Computed values

Task: estimate the r²SCAN result for hexagonal Ga3 Rh9 Si2 Y3 [P-62m, No. 189].
Answer: mean interband ε2 from 800 to 2500 nm 38